DFT results

tetragonal Sc2RuGa in P4/mmm, no. 123
functional: r2SCAN
ΔEf: -0.71 eV per atom

triclinic Be4Si3GeP2Sb2As4 in P1, no. 1
functional: r2SCAN
ΔEf: -0.18 eV per atom

orthorhombic Ga2SnGeS6 in Fdd2, no. 43
functional: PBE0
ΔEf: -0.57 eV per atom

monoclinic Ca3Ga2Sn4 in C2/m, no. 12
functional: r2SCAN
ΔEf: -0.48 eV per atom

orthorhombic Ca2Ga4SnGe in Cmmm, no. 65
functional: LDA
remark: doubtful: it includes the strain energy of another functional's geometry
ΔEf: -0.35 eV per atom

CdBeSe2 in Pna21
functional: r²SCAN+rVV10
ΔEf: -0.81 eV per atom

CaZn3Al2 in Cmcm
functional: r2SCAN
ΔEf: -0.22 eV per atom

tetragonal CaGa4 in I4/mmm, no. 139
functional: r²SCAN+D3(BJ)
ΔEf: -0.43 eV per atom

ZrV2S in Cmcm
functional: PET-OMat-S (machine-learned potential)
ΔEf: -0.69 eV per atom

Mg2CuAu4 in I4/mmm
functional: PBEsol
ΔEf: -0.33 eV per atom

Ta3VPt4 in I4/mmm
functional: HSE06
ΔEf: -0.76 eV per atom

Ca3MgC6 in Pm
functional: PBEsol+D3(BJ)
remark: doubtful: it includes the strain energy of another functional's geometry
ΔEf: -0.03 eV per atom

BeTe in F-43m
functional: optB86b-vdW
ΔEf: -0.38 eV per atom

tetragonal V5CrGe2 in P-4m2, no. 115
functional: r2SCAN
ΔEf: -0.34 eV per atom

chalcopyrite cadmium tin diphosphide in I-42d, no. 122
functional: SCAN
ΔEf: -0.14 eV per atom
experiment: formation enthalpy = -89.8 kJ/mol, or -0.233 eV/atom

tetragonal CaRuFeGe2 in I-4m2, no. 119
functional: PBEsol
ΔEf: -0.43 eV per atom

Ti3O3N2 in Cm
functional: r2SCAN
ΔEf: -2.58 eV per atom

La2ScVO6 in P21/c
functional: r²SCAN+U
ΔEf: -3.59 eV per atom

tetragonal La2MgSb2 in P4/mbm, no. 127
functional: r²SCAN+rVV10
ΔEf: -1.10 eV per atom

rhombohedral Mg3AuZn8 in R3m, no. 160
functional: TM
remark: doubtful: it includes the strain energy of another functional's geometry
ΔEf: -0.13 eV per atom

rhombohedral Na2CuSnCl6 in R3, no. 146
functional: PET-OMat-S (machine-learned potential)
ΔEf: -1.33 eV per atom

triclinic InGa3Al2P2As4 in P1, no. 1
functional: optB88-vdW
remark: doubtful: it includes the strain energy of another functional's geometry
ΔEf: -0.41 eV per atom

hexagonal CoNi5 in P-62m, no. 189
functional: RPA@PBEsol
remark: doubtful: it includes the strain energy of another functional's geometry
ΔEf: 0.00 eV per atom

trigonal NaCuMnTeSe in P3m1, no. 156, (2+2) SL
functional: r2SCAN
ΔEf: -0.71 eV per atom